Calculated properties

| crystal | space group | theory | result |
|---|---|---|---|
| Cu3Au-type Ni3Pt | - | PBE | volume of the conventional unit cell (Z = 1) 48.80 Å³ |
| Si3P4 | P63/m | optB88-vdW | unit-cell volume 314.2 Å³; number of formula units Z 2; volume per atom 22.44 Å³ |
| monoclinic SnGe3C2 | Cm | HSE06 | unit cell volume 195.7 Å³; number of formula units Z 2 |
| trigonal RuCoNiAl3 | P3m1 | optPBE-vdW | unit cell volume 75.11 Å³; number of atoms in the cell 6 |
| orthorhombic NbWMoC3 | Amm2 | HISS | cell volume V 125.7 Å³; number of formula units Z 2 |
| monoclinic Sn5S7Se3 | Cm | PBE+D3(BJ) | unit cell volume 704.6 Å³; number of formula units Z 2 |
| tetragonal SnSiO4 | I4_1/a | rigid-ion Morse (force field) | unit cell volume 243.5 Å³; number of atoms in the cell 24; volume per atom 10.14 Å³ |
| BaRhO3 | P63/mmc | r2SCAN | unit cell volume 143.0 Å³; number of formula units Z 2 |
| orthorhombic Ba3BiAs4 | Immm | rVV10 | cell volume V 551.7 Å³; number of formula units Z 2 |
| orthorhombic Ca5Te4S | Immm | r2SCAN | unit cell volume 611.0 Å³; number of formula units Z 2 |
| tetragonal YScZr6Cu4 | I4mm | r2SCAN | volume of the unit cell 477.2 Å³; number of atoms in the cell 24 |
| tetragonal Au5AgP | P4/mmm | r2SCAN | unit cell volume (Z = 1) 125.0 Å³ |
| triclinic C16Cl8N2 | P-1 | HSE06+D3(BJ) | unit-cell volume (26 atoms) 418.8 Å³ |
| orthorhombic HfTi3C2N2 | Pmm2 | PBEsol | conventional cell volume 81.73 Å³; number of atoms in the cell 8 |
| PdPtGe | Pm | revTPSS | unit cell volume (9 atoms) 134.9 Å³ |
| IrPtAl2 | Pmmm | r2SCAN | cell volume V 55.72 Å³; number of atoms in the cell 4 |
| cubic AlGa3N4 | Pm-3m | PBEsol | unit cell volume 73.20 Å³; number of formula units Z 1 |
| orthorhombic ZnTe | Pnnm | r2SCAN+rVV10 | volume of the conventional unit cell 227.0 Å³; number of atoms in the cell 8 |
| cubic Ta3W5 | Im-3m | PET-MAD-S 1.6 (machine-learned potential) | cell volume (Z = 2) 265.9 Å³ |
| CaZrTeO6 | P312 | HSE06 | unit cell volume (9 atoms) 123.7 Å³ |
| tetragonal IrNi2Si6 | I4/mmm | PBE | cell volume V 253.9 Å³; number of formula units Z 2 |
| MgZr3Si4 | Imm2 | PBE | cell volume V (16 atoms) 285.5 Å³ |
| monoclinic Sr3Pt2Sn4 | C2/m | r2SCAN | unit-cell volume 500.4 Å³; number of formula units Z 2 |
| triclinic PtTeSe4 | P-1 | PET-OMat-S+D3(BJ) (machine-learned potential) | unit cell volume 141.2 Å³; number of formula units Z 1 |